First-principles data

B1 H3 Na1 O10 P2 V1 (C2/c) by r2SCAN+U => bulk modulus divided by modulus of rigidity 1.52, longitudinal sound velocity vL 6.41 km s⁻¹, shear-wave speed cs 3.80 km s⁻¹, vm 4.21 km s⁻¹, Debye temperature (ΘD) 586 K, lower limit of lattice thermal conductivity 1.7 W/m·K
Ge1 Sb6 Ti10 (P-31m) by r²SCAN => ε1 at 633 nm 0.20, imaginary part of the relative permittivity at 633 nm 17